Q: What does r2SCAN meta-GGA give for Ga2 Rh3 Sc2 in C2/m?
A: The unscreened Drude plasma energy is 3.64 eV, the minimum Drude plasma frequency over polarization directions is 3.26 eV, the lowest-energy plasmon is 12.55 eV, the solar energy absorption of an opaque layer is 48 %, the light transmittance τv of a 10 nm layer is 29 % and the hyperbolic bandwidth is 0.00 eV.

Task: estimate the HSE06+D3 result for ordered Hf0.25Ti0.75O2 in Cm.
Answer: volume per atom 11.8 Å³ per atom

Task: estimate the r²SCAN with HSE06 band edges result for the W_Mg defect in Mg3 N4 W1 in Pmn2_1 (4b site (0.25, 0.33, 0.5)).
Answer: charge-state transition level (+1/0) referenced to the VBM 3.24 eV, charge-state transition level (+1/0) under the CBM 1.59 eV, charge-state transition level (0/−1) referenced to the VBM 4.13 eV, charge-state transition level (0/−1) under the CBM 0.70 eV, charge-state transition level (−1/−2) referenced to the VBM 4.22 eV and charge-state transition level (−1/−2) under the CBM 0.60 eV

Task: estimate the DFT-LDA result for CrFe3 in Pmmn.
Answer: calculated energy band gap 0.00 eV

Task: estimate the r2SCAN meta-GGA result for Cr1 O8 Rb1 Se2 in P-3.
Answer: electron DOS mass mde 10 m_0, CB effective density of states at 300 K 8.5e+20 cm⁻³, energy of the next same-spin conduction band above the lowest conduction band 0.01 eV, effective mass (holes) 20 m_0, density of states effective mass of holes 13 m_0 and effective density of states in the valence band at 300 K 1.2e+21 cm⁻³

Task: estimate the r2SCAN meta-GGA result for Bi1 Na1 O8 S1 W1 in I-4.
Answer: E(VB) − E(VB−1) 0.23 eV

Task: estimate the GGA-PBEsol result for ordered LiTe0.25S0.75 in P1.
Answer: direction-averaged hole mass mh (harmonic mean) 0.718 m_0, Voigt–Reuss–Hill shear modulus 13.83 GPa, Young's modulus E in the Hill approximation 36.10 GPa, maximum phonon frequency at Γ (simulation cell) 457.9 1/cm, mixing energy relative to LiS and LiTe in the P-1 structure 26.73 meV/atom and Poisson's ratio νH in the Hill approximation 0.305

Task: estimate the r²SCAN+rVV10 result for S6 Sr3 U1 in R-3c (at 300 kelvin).
Answer: a-axis phonon thermal conductivity κph 1.8 W/(m·K), b-direction phonon thermal conductivity kph 1.8 W/(m·K) and c-axis phonon thermal conductivity kph 1.4 W/(m·K)